Simulation summary

Within DFT-r2SCAN, tetragonal NiS (No. 136) is found to have a total spin moment of 0.00 μB per formula unit. Within DFT-r2SCAN, orthorhombic Co$_2$N (No. 58) is found to have a magnetic moment of 0.00 μB/formula unit. cubic K$_2$DyReO$_6$ (No. 225) was studied in PBE0 (remark: 4f moments left out), where its net moment per formula unit equals 0.00 μB. Within DFT-PBE, NbVSe4 (Cmmm) (remark: not the ground state) is found to have a net moment of 1.51 μB/formula unit. tetragonal Tl$_2$MnSiTe$_4$ (No. 121) was studied in DFT-PBEsol, where its magnetic moment equals 0.00 μB/formula unit. trigonal CuZr$_3$S$_6$ (No. 157) was studied in DFT-r2SCAN, where its magnetic moment equals 0.00 μB/formula unit. Within SCAN, tetragonal MnNb$_2$O$_3$ (No. 123) is found to have a magnetic moment per formula unit of 0.00 μB. Co3PtMn4 (Im-3m) was studied in r2SCAN+rVV10 (remark: another spin order may be lower), where its net magnetic moment equals 17.10 μB/formula unit. rhombohedral CoAl (No. 166) was studied in DFT-PBE (remark: another spin order may be lower), where its magnetic moment per formula unit equals 0.65 μB. Within DFT-r2SCAN, monoclinic Na$_4$Ti$_3$OsO$_{12}$ (No. 14) is found to have a net moment per formula unit of 0.00 μB. tetragonal CuMnAs (No. 129) was studied in DFT-PBEsol, where its total magnetization per formula unit equals 0.00 μB. TlCrBF6 (P1) was studied in DFT-r2SCAN (remark: another spin order may be lower), where its net magnetic moment equals 4.00 μB per formula unit. rhombohedral AgScS$_2$ (No. 160) was studied in HSE06+D3, where its magnetic moment equals 0.00 μB per formula unit. Within r2SCAN+rVV10, trigonal Ta$_2$CSeS (No. 150) is found to have a magnetic moment of 0.00 μB/formula unit. Within DFT-r2SCAN, tetragonal Ba$_2$TiSiP$_4$ (No. 82) is found to have a magnetic moment of 0.00 μB/formula unit. Within DFT-r2SCAN, orthorhombic AlCrF$_6$ (No. 74) is found to have a magnetic moment of 0.00 μB/formula unit. trigonal HfV$_2$S$_6$ (No. 162) was studied in r2SCAN+D3(BJ)+SOC (remark: another spin order may be lower), where its total magnetization per formula unit equals 2.00 μB. CsCuZnF6 (P312) was studied in DFT-r2SCAN, where its net moment per formula unit equals 0.00 μB. tetragonal ScNbAs$_2$ (No. 141) was studied in DFT-r2SCAN, where its net moment per formula unit equals 0.00 μB. Within DFT-PBEsol, tetragonal KBaCu$_2$Te$_4$ (No. 107) is found to have a total magnetization per formula unit of 0.00 μB. Within DFT-r2SCAN, CaBe2Ge2-type GdIr$_2$Si$_2$ is found to have a net moment per formula unit of 0.00 μB. hexagonal HfZrTi$_4$ (No. 191) was studied in DFT-r2SCAN (remark: the magnetic order is undecided), where its net moment per formula unit equals 0.70 μB. monoclinic Ca$_2$MnAl$_2$Si$_3$O$_{13}$ (No. 11) was studied in r2SCAN+U, where its total spin moment equals 3.00 μB/formula unit. Within DFT-PBE, tetragonal Mn$_2$Co$_4$GeSi (No. 123) is found to have a total magnetic moment of 10.0 μB/formula unit. Within r2SCAN+rVV10, In2NpCl8 (C2/m) is found to have a magnetic moment of 3.00 μB/formula unit. monoclinic Ag$_3$AuCd (No. 11) was studied in DFT-r2SCAN, where its net magnetic moment equals 0.00 μB/formula unit. Within r2SCAN+rVV10, orthorhombic Ta$_3$N$_5$ (No. 63) is found to have a total magnetic moment of 0.00 μB/formula unit. Tl2PbTeBr2 (I4/mmm) was studied in DFT-r2SCAN, where its net moment equals 0.00 μB/formula unit. Within DFT-HSE06, orthorhombic MgZnS$_2$ (No. 33) is found to have a magnetic moment per formula unit of 0.00 μB. triclinic KAg$_2$NpCl$_8$ (No. 2) was studied in r2SCAN+U, where its total spin moment equals 0.00 μB/formula unit. rhombohedral Nb$_7$Mo$_2$Pd (No. 166) was studied in rev-vdW-DF2, where its net moment per formula unit equals 0.00 μB. orthorhombic Ba$_5$Pt$_2$Au$_2$ (No. 64) was studied in DFT-r2SCAN, where its net moment per formula unit equals 0.00 μB.